r2SCAN with HSE06 band edges gives Pd3W on amorphous HfSiO4 (remark: a learned potential made the glass; doubtful) a hole barrier of 4.17 eV.
r2SCAN gives orthorhombic W2Ti [Fmmm, #69] an interband ε2 (0.5 eV) of 64, an interband ε2 (0.75 eV) of 42, an interband ε2 (1 eV) of 27, an interband ε2 (1.25 eV) of 23, an interband ε2 (1.5 eV) of 25 and an interband ε2 (2 eV) of 22.
r2SCAN+rVV10 predicts that monoclinic Mo2BiO7 [P2_1/m, #11] has an energy of formation of -2.0 eV/atom.
r2SCAN+rVV10 predicts that Cmcm TiSi2 (001)/I-42d CuAlSe2 (101) has a shortest distance across of 2.27 Å and an interface dipole of -0.19 eV.
r2SCAN gives tetragonal ZnPdIrTi [I-4m2, #119] a calculated band gap of 0.0 eV.
r2SCAN predicts that orthorhombic InLa4Ge3 [Pmm2, #25] has an energy of formation of -0.9 eV/atom.
r2SCAN gives the (110) surface of YNi4Sn [Cmmm] (no spin) a surface energy of 1.7 J/m2.
r2SCAN shifted to the HSE06 gap predicts that triclinic BaAgSe2O8 [P-1, #2] has a calculated onset above band gap of 0.11 eV, an onset of direct absorption at 10 per μm of 3.11 eV, a direct absorption at 589 nm of 0.00 per μm and an efficiency of an ideal solar cell 0.5 μm thick by direct absorption of 11.3 %.
r2SCAN+rVV10 predicts that triclinic C12H20N2O5 [P-1, #2] has an electron density of states mass of 8.7 m_e, an effective density of conduction states at 300 K of 6.5e+20 per cm³, a distance to the next conduction band of 0.13 eV, a hole mass of 19 m_e, a hole density of states mass of 13 m_e and an effective density of valence states at 300 K of 1.2e+21 per cm³.
r2SCAN+rVV10 gives C6H14N8NiO2 [P21/c] a nearest neighbours (N–H) of 1.01 Å, a nearest neighbours (C–H) of 1.09 Å, a nearest neighbours (O–N) of 1.24 Å, a nearest neighbours (N–N) of 1.30 Å, a nearest neighbours (C–N) of 1.32 Å and a nearest neighbours (Ni–N) of 1.84 Å.
r2SCAN+rVV10 gives C24H28N2 [P-1] an elastic constant (C11) of 18.0 GPa, an elastic constant (C12) of 12.4 GPa, an elastic constant (C13) of 5.8 GPa, an elastic constant (C22) of 17.9 GPa, an elastic constant (C23) of 8.0 GPa and an elastic constant (C33) of 20.4 GPa.
r2SCAN predicts that hexagonal Sn2Ni3La [P-62m, #189] has a states at Fermi level with spin-orbit coupling of 0.59 per eV per atom.
r2SCAN with HSE06 band edges predicts that Si on V's site in V2Te2O9 [P21/c] (site 4e at 0.29 0.54 0.26) has a zero phonon line (electron capture at charge 0) of 2.01 eV, a relaxation energy (electron capture at charge 0) of 1.09 eV, a mean phonon energy (electron capture at charge 0) of 52 meV, an emission peak if radiative (electron capture at charge 0) of 0.92 eV and an emission width at 300 K (electron capture at charge 0) of 0.64 eV.
r2SCAN gives monoclinic ordered Hf2NiSb0.5P0.5 [Pm, #6] an electrons per atom (filled shells, Hf 5d) of 3.2, a band centre from the Fermi level (filled shells, Hf 5d) of -2.34 eV, an electrons per atom (filled shells, Ni 3d) of 8.8, a band centre from the Fermi level (filled shells, Ni 3d) of -2.44 eV, an electrons per atom (filled shells, Sb 5s) of 1.4 and a band centre from the Fermi level (filled shells, Sb 5s) of -10.67 eV.
r2SCAN+rVV10 predicts that monoclinic C4H7N3O2S [P2/c, #13] has an electron mass (along b) of 6.0 m_e, an electron mass (at 9° from [101]) of 14 m_e and an electron mass (at 23° from a) of 15 m_e.
r2SCAN+rVV10 gives melt-quenched amorphous Ta–Nb–Ge–O (16.3 at.% Ta, 8.7 at.% Nb, 4.1 at.% Ge and 70.8 at.% O) (remark: a learned potential made the glass) a density of 6.06 g/cm³.
r2SCAN gives tetragonal InAuTi2 [P4/mmm, #123] a magnon bandwidth of 473 meV.
HSE06 predicts that tetragonal PuCs4F10 [I4/m, #87] has a calculated gap of one spin of 5.64 eV.
SCAN predicts that pyrite-type MnTe2 (remark: in its own antiferromagnetic order) has a net moment of 0.0 μB/atom.
r2SCAN+rVV10 gives P4/nmm BaZrN2 (001)/Pm-3m Ca3SnO (100) a work of separation of 1.11 J/m², a shortest distance across of 2.31 Å and an interface dipole of -1.14 eV.
HSEsol predicts that orthorhombic Al2CuCsSe4 [Ima2, #46] has a calculated band gap of 3.4 eV.
r2SCAN+rVV10 predicts that monoclinic CaB2F8 [C2/m, #12] (remark: has imaginary modes) has a most imaginary phonon frequency of -86 cm-1, a highest phonon frequency of 1206 cm-1 and a highest longitudinal phonon frequency at gamma of 1201 cm-1.
PBEsol predicts that orthorhombic PdV2 [Fmmm, #69] has a bulk modulus of 213 GPa.
r2SCAN gives orthorhombic InV3C [Cmcm, #63] a field gradient Vzz (In) of 14.7 ×10²¹ V/m², a field gradient's asymmetry (In) of 0.27, a quadrupole coupling size (In) of 274 MHz, a highest NQR line (In) of 45.3 MHz, a field gradient Vzz (C) of 0.61 ×10²¹ V/m² and a field gradient's asymmetry (C) of 0.21.